DFT results

When CaBiRh2O6 in #146 is calculated with r2SCAN meta-GGA, the electronic density of states N(EF) with SO coupling is 0.46 per eV per atom.

When Mn3Ir in Cmcm is calculated with r2SCAN meta-GGA, the electronic density of states N(EF) with SO coupling is 0.46 per eV per atom and the E_coh (SOC) is 4.37 eV/atom.

We ran r2SCAN meta-GGA on famatinite-type Cu3SbSe4 and found that its electronic density of states N(EF) with SO coupling is 0.23 per eV per atom.

When La2Au3Ga4Sn in #115 is calculated with r2SCAN meta-GGA, the electronic density of states N(EF) with SO coupling is 0.34 per eV per atom.

We ran r2SCAN meta-GGA on Ir4GaAl3 in P4/mmm and found that its electronic density of states N(EF) with SO coupling is 0.20 per eV per atom.

We ran r2SCAN meta-GGA on ZrTa2P in #63 and found that its electronic density of states N(EF) with SO coupling is 0.42 per eV per atom and its E_coh (SOC) is 6.82 eV/atom.

We ran r2SCAN meta-GGA on Sc3ZrC2Sb2 in #156 and found that its electronic density of states N(EF) with SO coupling is 0.52 per eV per atom.

We ran r2SCAN meta-GGA on Mg4Pd2PtAu in #166 and found that its electronic density of states N(EF) with SO coupling is 0.32 per eV per atom.